Al₃CeNi₂ in P6/mmm / PBE0 / cell volume V (6 atoms): 99.12 Å³ / volume per atom: 16.52 Å³